First-principles data

Formula & Space group & System & Method & Remark & Result \\
\hline
Tl$_3$VSe$_4$ & I$\bar{4}$3m & - & r2SCAN & - & cell parameter a 7.824 angstrom \\
YRuAl & Pbcm & - & r2SCAN & - & abs. cross section per particle volume (small sphere in water, 400–700 nm) 16 μm²/μm³; abs. cross section per particle volume (small sphere in water, 700–1350 nm) 4.7 μm²/μm³ \\
WReC$_2$ & Imm2 & - & r2SCAN & - & G-modulus 298 GPa; Young's modulus 723 GPa \\
CrWF$_6$ & R$\bar{3}$ & - & r2SCAN+U & - & rms displacement of Cr along c at 298 K 0.072 angstrom; √⟨u_⊥c²⟩ of Cr at 298 K 0.077 angstrom; rms displacement of W along c at 298 K 0.071 angstrom; √⟨u_⊥c²⟩ of W at 298 K 0.075 angstrom; rms displacement of F along c at 298 K 0.114 angstrom; √⟨u_⊥c²⟩ of F at 298 K 0.107 angstrom \\
CeAc$_2$CrO$_6$ & Fm$\bar{3}$m & - & r2SCAN+U & - & shortest Cr–O distance 1.95 angstrom; shortest Ce–O distance 2.25 angstrom; shortest Ac–O distance 2.97 angstrom \\
Ba$_2$ZrTiO$_6$ & Fm$\bar{3}$m & Ti-on-Zr antisite defect (Ti$_{Zr}$) & DD-RSH-CAM & - & (0/2+) CTL above the VBM 1.67 eV; (0/2+) CTL below the CBM 3.21 eV; (-/0) CTL above the VBM 4.04 eV; (2-/-) CTL above the VBM 4.19 eV \\
TiV$_2$O$_4$ (311) & Fd$\bar{3}$m & - & r2SCAN+U & may be polar & surface energy σ 1.61 J/m² \\
SrMgPt2In & I-4m2 & - & r2SCAN & - & density of states at the Fermi energy including spin-orbit interaction 0.40 per eV per atom \\
Y$_{10}$Sb$_3$Se$_7$ & C2/m & - & r2SCAN+rVV10 & - & mean Bader charge on yttrium atoms 1.71 e; mean Bader charge on antimony atoms -1.90 e; mean Bader charge on selenium atoms -1.62 e \\
monoclinic K₂Ag₂US₄ & C2/m, #12 & - & r2SCAN & - & main component V$_{zz}$ of the EFG tensor at K -0.81 ×10²¹ V/m²; (V$_{xx}$ − V$_{yy}$)/V$_{zz}$ at the K site 0.63; unsigned quadrupole coupling constant (QCC) of K 1.19 MHz; highest K NQR frequency 0.631 MHz; main component V$_{zz}$ of the EFG tensor at Ag 2.70 ×10²¹ V/m²; (V$_{xx}$ − V$_{yy}$)/V$_{zz}$ at the Ag site 0.44 \\
La5Ir3In2 & I213 & - & r2SCAN & - & 450 nm reflectance 49 %; 550 nm reflectance 45 %; 633 nm reflectance 43 %; 650 nm reflectance 43 % \\
CoCu2Al3 & P-3m1 & - & MACE-MPA-0 (machine-learned potential) & without LO-TO splitting & highest phonon wavenumber at q = 0 (without LO–TO splitting) 317 cm^-1 \\